Computed values

HSE06 hybrid DFT run on tetragonal potassium tetraoxoruthenate(VII) (KRuO4) (I41/a), (001) face, 12.6 Å film (remark: doubtful) finished: calculated band gap = 1.31 eV
DFT (PBEsol) run on CdAl4Sb4S (R3m) (remark: without LO-TO splitting) finished: highest zone-center phonon frequency = 429 cm⁻¹
r2SCAN meta-GGA run on YbO(OH) (P21/m) finished: energy above hull = 0.0 meV/atom, cohesive energy = 5.10 eV/atom, density = 8.17 g/cm³, formation energy with spin-orbit coupling = -2.622 eV/atom
r2SCAN meta-GGA run on orthorhombic Nb-Mo-Pt compound Nb6Mo5Pt (Immm) finished: interband ε2 (0.5 eV) = 136, interband ε2 (0.75 eV) = 74, interband ε2 (1 eV) = 52, interband ε2 (1.25 eV) = 49, interband ε2 (1.5 eV) = 50, interband ε2 (2 eV) = 31